{"compound": "RuFeP2", "space_group": "P21/m, No. 11", "system": "(001) plane strained biaxially by -0.5%", "method": "GGA-PBEsol", "longest Ru bond length in the first coordination shell [angstrom]": 2.459, "strain along the (001) plane normal [%]": 0.409}